First-principles data

HSE06+SOC gives LaSiP3 (No. 14) an intrinsic conductivity normalised by the scattering time τ along the axis of highest σ at 900 K of 0.0061 ×10¹⁸ per Ω m s, an undoped conductivity-to-relaxation-time ratio in the second most conductive principal direction at 900 K of 0.0060 ×10¹⁸ per Ω m s and an undoped σ/τ along the least conducting axis at 900 K of 0.0017 ×10¹⁸ per Ω m s.

TM predicts that an Ag_{i}⁰ center in Ag5Cu2 intermetallic (No. 139) (Ag-rich limit, 35-atom supercell) (remark: doubtful: it includes the strain energy of another functional's geometry) has a formation energy of 2.16 eV.

r2SCAN gives Hf2RhGe2 (P4/mbm) a perceptual lightness L* of 74, an a* coordinate in CIELAB color space of 2, a CIE b* of -3 and a C*_ab of 3.

LDA (VWN) predicts that a Si_{Mo}⁰ center (15-fold site) in molybdenum nickel silicide (Mo9NiSi6) (No. 5) (supercell of 32 atoms) has an average DOS within approximately ±0.4 eV of the Fermi level of 0.630 states/eV per atom.

PBEsol+DMFT at 600 K with a fixed double counting, paramagnetic gives Ni3Pd5Ag intermetallic (No. 107) (double counting: fixed, bands: pbesol, kelvin: 600) a paramagnetic DMFT band gap of 0.0 eV, a largest dynamically screened local magnetic moment along a single axis in the paramagnetic phase (DMFT) of 0.72 Bohr magnetons and a largest DMFT instantaneous local moment m_inst along the spin quantisation axis of 1.07 Bohr magnetons.

PET-MAD-S 1.6 (machine-learned potential) predicts that Cs4BiAsSb4 (No. 42) has a lowest zone-centre optic mode frequency (negative when imaginary) of 25.03 cm-1.

HSE06 gives NaMoTl2F6 (Fm-3m) a lowest zone-centre optic mode frequency (negative when imaginary) of 23.06 cm-1.

r2SCAN predicts that lithium plutonium selenide (Li5PuSe4) (No. 71) has a volume per atom of 21.8 A^3/atom.

SCAN+rVV10 predicts that Br3F (No. 36) has a calculated bandgap energy of 1.63 eV.

r2SCAN gives Y3Ir4Sn4 intermetallic (No. 71) an average interband ε₂ between 800 and 2500 nm of 32.

r²SCAN+rVV10 predicts that trigonal CaSb2O6 (10-12) on a cubic Si (100) substrate has a separation work of 2.23 J/m², a d_min (film–substrate) of 1.60 Å and an interface dipole barrier of -0.770 eV.

r2SCAN gives Zr8Cu3Ag intermetallic (No. 123) a resistivity–mean free path product along the worst axis of 31.4 ×10⁻¹⁶ Ω m².